First-principles data

According to r2SCAN, Zn2RhO4 (zinc rhodium oxide) [P4122, tetragonal] has an average QTAIM atomic volume of Zn of 9.7 Å3, an average QTAIM atomic volume of Rh of 10.7 Å3 and an average QTAIM atomic volume of O of 11.5 Å3.
According to HSE06 with spin–orbit coupling, Si0.9375Sn0.0625/Si0.625Ge0.375 on Si(110) has a CBO (Si0.625Ge0.375 − Si0.9375Sn0.0625) of 0.151 eV, a VBO (Si0.9375Sn0.0625 − Si0.625Ge0.375) of -0.135 eV, a calculated band gap Eg of Si0.9375Sn0.0625 of 0.778 eV and a calculated band gap Eg of Si0.625Ge0.375 of 0.795 eV.
At the r2SCAN shifted to the HSE06 gap level, K3NpMo2O10 (potassium neptunium molybdenum oxide) [P-1, triclinic] shows a refractive index n (λ → ∞) of 1.77, an optical dielectric constant of 3.15, a refractive index at a wavelength of 589 nm of 1.80, a long-wavelength birefringence of 0.074, a birefringence Δn at 589 nm of 0.073 and an Abbe number of 39.
According to LDA, Hg3GeO4 [P1] has a V/N of 17 Å³ per atom.
At the r2SCAN level, SnMo6Se8 Chevrel phase shows an interband part of Im ε(ω) at a photon energy of 3 eV of 16 and an interband part of Im ε(ω) at a photon energy of 5 eV of 12.
According to r2SCAN+rVV10, an orthorhombic Ca2Si (100)/cubic Si (111) junction has a shortest nearest-neighbour distance across the interface of 2.48 angstrom.
According to r2SCAN, Zr2TiPtN (zirconium titanium platinum nitride) [P4/mmm, tetragonal] has an intensity reflection coefficient at 450 nm of 47 %, an intensity reflection coefficient at 550 nm of 48 %, an intensity reflection coefficient at 633 nm of 51 % and an intensity reflection coefficient at 650 nm of 52 %.
According to r2SCAN, Er2Mo3O10(SeO3)2·H2O [P21/m, monoclinic] has an elastic stiffness C46 of 1.8 GPa.
At the r2SCAN with hybrid band edges level, a Dy0.6Ba0.4O1.3/4H-SiC gate stack (remark: a learned potential made the glass; 4f levels left out) shows a valence band offset (hole barrier) of 1.745 eV.
According to r2SCAN, intermetallic SmGa [Cmcm, orthorhombic] has an elastic stiffness C11 of 103 GPa, an elastic stiffness C12 of 43.6 GPa, an elastic stiffness C13 of 47.9 GPa, an elastic stiffness C22 of 112 GPa, an elastic stiffness C23 of 36.9 GPa and an elastic stiffness C33 of 118 GPa.
At the PBEsol level, Mg3V2O8 [Cmce] (+1% biaxial strain in the (001) plane) shows an energy difference ΔE with respect to the unstrained lattice of 1.444 meV per atom and a mean in-plane stress (negative in compression) of 2.066 GPa.
At the HSE06 level, H1 La1 O2 [P21/m, monoclinic] shows a calculated minimum direct energy gap of 5.715 eV.
According to r2SCAN, EuBe3O4 [P-62c] has a μ_0M_s of 1.01 T.
At the r2SCAN level, Sr7Ir4O19 (strontium iridium oxide) [P-1, triclinic] shows an elastic stiffness C44 of 62.7 GPa, an elastic stiffness C55 of 61.2 GPa, an elastic stiffness C66 of 48.1 GPa, an elastic stiffness C14 of -5.3 GPa, an elastic stiffness C15 of 3.9 GPa and an elastic stiffness C16 of -4.9 GPa.
At the r2SCAN+rVV10 level, Ag2 Ba2 P1 Sb1 [P-6m2, hexagonal] shows an E_hull of 33 meV per atom, a cohesive energy Ec of 3.73 eV per atom, a density ρ of 6.24 g/cc and a spin-orbit-corrected formation energy per atom of -0.876 eV per atom.
According to r2SCAN+rVV10, C18H15AgN4O4 [P-1, triclinic] has a density-of-states mass of conduction electrons of 11 m₀, a CB effective density of states at room temperature of 9.4e+20 cm^-3, a splitting between the lowest and second-lowest conduction bands of 0.11 eV, a hole effective mass of 11 m₀, a valence-band density-of-states effective mass of 7.6 m₀ and an effective density of states for holes at room temperature of 5.3e+20 cm^-3.
At the r2SCAN level, PbAl2O4 (lead aluminum oxide) [Ama2, orthorhombic] shows a formation energy of -2.7 eV per atom.
At the r2SCAN level, γ-CsPbI3 [Pnma, orthorhombic] shows a calculated bandgap energy of 2.1 eV.
At the r2SCAN level, Ge1 Ir2 O5 [P1, triclinic] shows a V/N of 11 Å³ per atom.
At the r2SCAN+rVV10 level, Cu1 O5 S2 [C2/c, monoclinic] shows a Néel transition temperature of 31 K, a mean-field ordering temperature of 178 K, a Weiss temperature θW of -191 K, a bandwidth of the spin-wave dispersion of 89 meV, a maximum magnon velocity of 54 km s⁻¹ and a smallest spin wave velocity of 6.1 km s⁻¹.
According to r2SCAN with HSE06 band edges, N at the O position (N_O) in trirutile-type Bi2MgO6 (4f site at (0.3, 0.3, 0)) has a donor level (+1/0) above Ev of 1.02 eV and a donor level (+1/0) below Ec of 0.01 eV.
At the r2SCAN+D3(BJ) level, WMo2Se6 (tungsten molybdenum selenide) [P-6m2, hexagonal] shows an electron effective mass of 0.59 m₀.
At the r2SCAN level, KNa2RhH6 (potassium sodium rhodium hydride) [P-3m1, trigonal] shows an ab-plane hole mass of 27 m₀ and a hole effective mass along the c axis of 25 m₀.
At the r2SCAN with spin–orbit coupling level, electron transport in NaAuTe (sodium gold telluride) [P63/mmc, hexagonal] (remark: The undoped crystal's own electrons and holes change the coefficient by 10 μV/K or more up to 10¹⁹ per cm³ at 300 K, up to 10²⁰ at 600 K and up to 10²⁰ at 900 K, and the second set's often at heavier doping and lower temperature too. Those values hang on the overlap, and on giving electrons and holes the same relaxation time. r2SCAN can close a real gap) shows a peak thermoelectric power factor per relaxation time at room temperature of 4.0 ×10¹⁰ W/(m K² s), a peak thermoelectric power factor per relaxation time at 600 K of 9.0 ×10¹⁰ W/(m K² s) and a peak thermoelectric power factor per relaxation time at 900 K of 13 ×10¹⁰ W/(m K² s).